We ran r2SCAN+rVV10 on a (100) slab of Cs2Te2 (space group Pbam) (terminated by Cs over Te, from the bulk band edges) and found that its surface ionization energy is 2.32 eV.